1. NaCP in Cc: r2SCAN static dielectric constant 7.4
2. Ba2WO3F4 in Cc, nitrogen on the oxygen site (N_{O}), Wyckoff site 4a, (x, y, z) = (0.37, 0.06, 0.79), atomic chemical potentials minimizing the defect formation energy: r2SCAN with HSE06 band edges (remark: further charges may be stable) formation energy with Fermi level in mid gap 2.43 eV